| Compound | Space group | Theory | Density [g/cm³] | Decomposition energy ΔEd (compound minus competing phases) [meV/atom] | Cohesion energy [eV atom⁻¹] |
|---|---|---|---|---|---|
| Cu2CdSiTeSe3 | Cm | DFT-r2SCAN | 5.53 | 21 | 3.32 |